First-principles data

Crystal & Symmetry & Method & Coefficient of the T-linear term in the electronic heat capacity [mJ/(mol K²)] \\
\hline
MgTaCo2 & Fm-3m & PBEsol+DMFT & 18.132 \\
ZrCo5 & Cmmm & PBEsol+DMFT & 60.06 \\